First-principles data

Within r²SCAN, Ca3MgZn (space group Pm-3m) is found to have an average Ca Bader charge of 1.17 e, an average Mg Bader charge of -1.45 e and an average Zn Bader charge of -2.05 e.
RbCO₂N₅ (space group Cc) was studied in r²SCAN, where its optical permittivity ε_opt equals 2.42, its vibrational part of the static dielectric constant equals 1.91, its optical index n equals 1.55, its optical birefringence equals 0.108, its below-gap reflectance equals 0.047 and its electronic part of the polarisability (α_el) equals 10.4 Å³ per formula unit.
Within r2SCANh, niobium triselenide (space group P2₁/m) is found to have a bulk modulus B of 32 GPa.
BaCaMg₂Ni (space group P4/mmm) was studied in r²SCAN, where its maximum ρλ over the transport axes equals 25.7 ×10⁻¹⁶ Ω m² and its spin polarization of the current equals 13 %.
Within r2SCAN+rVV10, a Sr₃GeO(100)/MgWO₄(110) junction is found to have a W_sep of 1.22 J/m², a shortest distance across the interface of 2.45 Å and a potential step due to the interface dipole of -1.73 eV.
Within r2SCAN+U, BaIn₂CrF₈ (space group P-1) is found to have a conduction-band effective mass of 0.90 mₑ.
A (001) slab of PdSi₁₅C₁₆ (space group Cm) was studied in r²SCAN, where its surface energy γ equals 2.27 J/m².
Electrons in Pb3Ti2O7 (space group I4/mmm) was studied in r2SCAN with spin–orbit coupling, where its largest ratio of power factor to scattering time at 300 K equals 11 ×10¹⁰ W/(m K² s), its largest ratio of power factor to scattering time at 600 K equals 21 ×10¹⁰ W/(m K² s) and its largest ratio of power factor to scattering time at 900 K equals 32 ×10¹⁰ W/(m K² s).
YAgSi (space group P-6m2) was studied in SevenNet-l3i5 (machine-learned potential), where its ΔE_f equals -0.51 eV per atom.
amorphous Si₀.₈Al₀.₂O₀.₄₀₇N₀.₉₉₆ was studied in r2SCAN+rVV10 (remark: a learned potential made the glass; this method failed its lab check; its conductivities tend to be low), where its κ_AF at 100 K equals 0.489 W/m·K, its κ_AF at 150 K equals 0.793 W/m·K, its κ_AF at 200 K equals 1.03 W/m·K, its κ_AF at 250 K equals 1.20 W/m·K, its κ_AF at 400 K equals 1.52 W/m·K and its κ_AF at 500 K equals 1.62 W/m·K.
Within r²SCAN, a (10-10) slab of YZnGe (space group P6₃/mmc) (outermost layer 0.5 Y (out of 2 Y), subsurface Zn (out of ZnGe), Ge (out of ZnGe), 1.5 Y (out of 2 Y) and ZnGe) is found to have a WF of 3.20 eV.
Rb2BaPaSe4 (space group P2/m) was studied in r2SCAN+rVV10 shifted to the HSE06 gap, where its calculated absorption threshold measured from the band-gap energy equals 0.40 eV, its energy at which direct absorption first reaches 10 per micrometre equals 4.33 eV, its direct optical absorption coefficient α at λ = 589 nm equals 0.00 per μm and its maximum theoretical PV efficiency for a 0.5-micrometer-thick absorber (direct absorption only) equals 7.4 %.
Within HSE06, Te on As's site next to Zn on Ga's site in zinc-blende GaAs (space group F-43m) is found to have a binding energy (energy released on pairing) for Fermi energy at the valence band edge of 0.47 eV, a binding energy (energy released on pairing) for Fermi energy at mid-gap of 0.47 eV, a binding energy (energy released on pairing) for Fermi energy at the conduction band edge of 0.47 eV and a binding energy (energy released on pairing) for neutral defects of 1.82 eV.
The F_Se defect in SrAl₂Se₄ (space group Cccm) (8l site at (0.24, 0.92, 0)) was studied in r2SCAN+rVV10 with HSE06 band edges, where its ZPL energy for hole capture by the 0 charge state equals 2.64 eV, its relaxation energy for hole capture in charge state 0 equals 1.30 eV, its average phonon energy for hole capture in charge state 0 equals 22 meV, its Huang–Rhys factor S (lower bound, hole capture, q = 0) equals 58.6, its classical nonradiative hole-trapping barrier (defect charge 0 before capture) equals 0.34 eV and its vertical emission energy for radiative hole capture by the 0 state equals 1.34 eV.
Ti₃Nb₃Pb₂ (space group R32) (with the lattice vectors of Ti₃Nb₃Pt₂) was studied in HSE06, where its calculated bandgap energy equals 0.00 eV.
Within HSE06 with spin–orbit coupling, Al₀.₆₈₇₅Ga₀.₃₁₂₅As₀.₅₆₂₅Sb₀.₄₃₇₅/InₓAl₁₋ₓAs (x = 0.0625), (001) orientation, at the in-plane lattice constant of InP is found to have a valence-band edge of the first layer above that of the second layer of 0.448 eV, a calculated energy gap of the first layer of 1.526 eV and a calculated energy gap of the second layer of 1.660 eV.